crystal & symmetry & method & ideal tensile strength along c [GPa] \\
\hline
Sm2CoGa8 & P4/mmm & DFT (r2SCAN) & 9.08 \\